Calculated properties

* magnesium peroxide (space group Pa-3, cubic): r²SCAN+U mass density 3.31 g cm⁻³ [measured: density = 3.3 g/cm³]